Au₂PbY₂, slab cut parallel to the (100) plane, thickness ≈ 8 Å; DFT (PBEsol); E_vac − E_F 3.59 eV